Simulation summary

CsSbS$_2$ (#14) by r2SCAN0 -> energy of formation -0.89 eV per atom
Zr$_3$N (#182) by SevenNet-0 (machine-learned potential) -> energy of formation -0.99 eV per atom
Ta$_2$Cu$_3$O$_8$ (#2) by r2SCAN meta-GGA -> energy of formation -1.98 eV per atom
Fe2IrPt6 (Fmmm) by r2SCAN meta-GGA -> energy of formation -0.23 eV per atom
ZnLi$_2$SiTe$_4$ (#121) by optB88-vdW -> energy of formation -0.52 eV per atom
La3Ir2Zn9 (Immm) by r2SCAN meta-GGA -> energy of formation -0.42 eV per atom
ZnAg$_2$LiCl$_6$ (#1) by r2SCAN meta-GGA -> energy of formation -1.09 eV per atom
Al2InGa5As7Sb (Pm) by vdW-DF3-opt2 -> energy of formation -0.28 eV per atom
In2AlGaTe6 (P1) by HSE06 hybrid DFT (remark: doubtful: it includes the strain energy of another functional's geometry) -> energy of formation -0.45 eV per atom
HfZrWSe6 (P312) by optB88-vdW (remark: doubtful: it includes the strain energy of another functional's geometry) -> energy of formation -0.98 eV per atom
Nb$_2$SiO$_7$ (#22) by r2SCAN+rVV10 -> energy of formation -2.87 eV per atom
Rh$_2$RuZrB (#123) by HSE06 hybrid DFT (remark: doubtful: it includes the strain energy of another functional's geometry) -> energy of formation -0.85 eV per atom
V1.5Ga0.5O3 (C2/c), random alloy by r2SCAN+U -> energy of formation -2.41 eV per atom
SiO$_2$ (silicon dioxide) (#12) by r2SCAN meta-GGA -> energy of formation -3.00 eV per atom [measured: SiO2 (amorphous, glass): formation enthalpy -903.49 kJ/mol]
Sn$_4$Zn$_3$Ba$_2$Ge (#115) by r2SCAN meta-GGA -> energy of formation -0.42 eV per atom
ScHf4Co5 (P4/mmm) by r2SCAN meta-GGA -> energy of formation -0.41 eV per atom
SnNi$_2$La (#62) by r2SCAN meta-GGA -> energy of formation -0.47 eV per atom
C$_{16}$H$_{16}$ClNO$_3$S (#4) by r2SCAN+rVV10 -> energy of formation -0.18 eV per atom
MgBa$_2$S$_2$Br$_2$ (#139) by r2SCAN+rVV10 -> energy of formation -2.26 eV per atom
Ag$_4$LiF$_5$ (#87) by SCAN+rVV10 (remark: doubtful: it includes the strain energy of another functional's geometry) -> energy of formation -1.55 eV per atom
Al$_4$RuZr$_5$ (#123) by AM05 (remark: doubtful: it includes the strain energy of another functional's geometry) -> energy of formation -0.44 eV per atom
Rb2LuGaBr5Cl (P1) by HSE06 hybrid DFT -> energy of formation -1.81 eV per atom
K$_2$RbNaOI$_2$ (#107) by HSE06 hybrid DFT -> energy of formation -1.38 eV per atom
YScO$_3$ (yttrium orthoscandate) (#161) by r2SCANh -> energy of formation -3.86 eV per atom
Ga$_5$ZnNb$_2$ (#65) by DFT-LDA -> energy of formation -0.34 eV per atom
Zn$_2$ScY$_3$ (#123) by r2SCAN meta-GGA -> energy of formation -0.23 eV per atom
Ti4Ir2Co4NiPtAl4 (I-42m) by PET-OMat-S (machine-learned potential) -> energy of formation -0.75 eV per atom
ScSbTe3 (Pnma) by HSE06+D3 -> energy of formation -0.76 eV per atom
IrRuNaP$_2$ (#119) by r2SCAN meta-GGA -> energy of formation -0.69 eV per atom
RbSr2IrO5 (Immm) by r2SCAN meta-GGA -> energy of formation -2.04 eV per atom
La2Ir4GaGe3 (P-4m2) by r2SCAN meta-GGA -> energy of formation -0.87 eV per atom
La3CuHfSe7 (P63) by PET-OMat-S (machine-learned potential) -> energy of formation -1.60 eV per atom